DFT results

SnCu4Ba2Sb3 [P-4m2], neutral V_Cu defect (site 1 of 3), 30-atom supercell, referenced to the pure elements by DFT-PBEsol => formation enthalpy 0.29 eV
GaYSr2Te5 [Cmc21], neutral V_Sr defect, under Sr-rich growth conditions, 4a site at x = 0, y = 0.12, z = 0 by r²SCAN+rVV10 => formation enthalpy 5.92 eV
Fe2Co3Pt [P4/mmm], neutral Pt vacancy, 24-atom cell, from the pure elements by PET-OMat-S (machine-learned potential) => formation enthalpy 1.63 eV
Ga7AsSb6 [Imm2], neutral V_Ga defect (site 1 of 4), 28-atom supercell, referenced to the pure elements by SCAN+rVV10 (remark: doubtful: it includes the strain energy of another functional's geometry) => formation enthalpy 2.27 eV
SnIrMg [F-43m], neutral V_Mg defect, Mg-rich by DFT-r2SCAN => formation enthalpy 2.26 eV
Rh5Sr6O15 [R32], neutral V_O defect, O-rich by DFT-r2SCAN => formation enthalpy 2.36 eV
Al3MoSc2 [R-3m], neutral Mo_Sc defect, 24-atom supercell, referenced to the pure elements by TPSS (remark: doubtful: it includes the strain energy of another functional's geometry) => formation enthalpy 1.60 eV
TiMo3S6Se2 [Pmm2], neutral Mo-on-Ti antisite, 48-atom cell, from the pure elements by rVV10 => formation enthalpy 0.68 eV
ordered In0.5Al0.5P0.5Sb0.5 [P3m1], neutral Sb_P defect, 36-atom supercell, referenced to the pure elements by DFT-PBEsol => formation enthalpy 0.23 eV
Nb5MoC3N3 [P3m1], neutral N vacancy (site 1 of 3), 48-atom cell, from the pure elements by GAM (remark: doubtful: it includes the strain energy of another functional's geometry) => formation enthalpy 0.84 eV
In4Al4As5Sb3 [Cm], neutral Sb-on-In antisite (site 3 of 4), 32-atom cell, from the pure elements by DFT-PBEsol (remark: doubtful: it relaxed to a cell whose proportions differ from the given one's by over 8%) => formation enthalpy 1.47 eV
Ga2Mo2TaB4 [Immm], neutral V_Ga defect, Ga-rich by DFT-r2SCAN => formation enthalpy 0.22 eV
YSc3Al2N6 [P2/m], neutral Y-on-Sc antisite (site 2 of 2), 24-atom cell, from the pure elements by DFT-HSE06 (remark: doubtful: it includes the strain energy of another functional's geometry) => formation enthalpy 0.64 eV
Sr6YAlB6O18 [R-3], neutral V_Al defect, Al-rich by DFT-r2SCAN => formation enthalpy 12.42 eV
NbAlSrO5 [C2/c], neutral Sr_i defect, 32-atom supercell, referenced to the pure elements by DFT-r2SCAN => formation enthalpy 1.09 eV
ordered Ge0.125Si0.875 [P2/c], neutral V_Si defect (site 4 of 4), in the silicon-rich limit, using a cell of 32 atoms by MS0 (remark: doubtful: it includes the strain energy of another functional's geometry) => formation enthalpy 4.62 eV